{"compound": "rhombohedral AlGa3PAs3", "space_group": "R3m", "system": "biaxially strained by -2.4% in the (11-20) plane", "method": "AK13", "computed Eg [eV]": 1.73}
{"compound": "Cd2BeSeTe2", "space_group": "Imm2", "method": "DFT (PBEsol)", "speed of sound (shear waves, polycrystal) [km s⁻¹]": 1.812, "θD from elastic constants [K]": 200.0}
{"compound": "trigonal NdCsGeI6", "space_group": "P312", "method": "r2SCAN+rVV10", "minimum Ge–I interatomic distance [Å]": 3.00, "minimum Nd–I interatomic distance [Å]": 3.12, "minimum Cs–I interatomic distance [Å]": 3.75}
{"compound": "monoclinic MnAgAs2O7", "space_group": "C2", "method": "GW (G0W0 from r2SCAN)", "VBM quasiparticle weight Z": 0.67, "quasiparticle weight at the conduction band minimum": 0.66}
{"compound": "hexagonal In2CuCo", "space_group": "P6/mmm", "system": "Mg atom occupying an In lattice site (next to 6 Cu), 1-in-18 replacement", "method": "r2SCAN meta-GGA", "DOS near EF (about ±0.4 eV) [states/eV per atom]": 0.350, "spin polarization near the Fermi level [%]": -26.21, "net spin magnetization integrated over the cell [μB]": 13.18, "maximum local spin moment [μB]": 1.652}
{"compound": "hexagonal Ta7GdO19", "space_group": "P-6c2", "system": "neutral Gd vacancy, Gd-rich", "method": "r2SCAN meta-GGA", "formation energy E_f [eV]": 13.78}
{"compound": "tetragonal TiBe8Zn8Ge15N32", "space_group": "P-4", "method": "B3LYP", "computed Eg [eV]": 4.20}
{"compound": "tetragonal V2Mn2BaO8", "space_group": "I41/acd", "method": "r2SCAN+U", "VB1–VB2 splitting in the spin channel of the VBM [eV]": 0.00}
{"compound": "monoclinic InTlRb2Br4", "space_group": "P2/m", "method": "r2SCAN+rVV10", "computed Eg [eV]": 2.92}
{"compound": "tetragonal PbAgSF", "space_group": "P4/nmm", "method": "r2SCAN meta-GGA", "conduction-band effective mass [m0]": 0.94}
{"compound": "Bi2TiO5", "space_group": "Cmc21", "system": "electrons", "method": "HSE06 + SOC", "Seebeck coefficient at room temperature and a carrier concentration of 1e+18 cm⁻³ [μV K⁻¹]": -442, "Seebeck coefficient at room temperature and a carrier concentration of 1e+19 cm⁻³ [μV K⁻¹]": -250, "Seebeck coefficient at room temperature and a carrier concentration of 1e+20 cm⁻³ [μV K⁻¹]": -95, "Seebeck coefficient at room temperature and a carrier concentration of 1e+21 cm⁻³ [μV K⁻¹]": -17}
{"compound": "monoclinic RePb2O5", "space_group": "P2/c", "method": "r2SCAN meta-GGA", "VB1–VB2 splitting in the spin channel of the VBM [eV]": 0.00}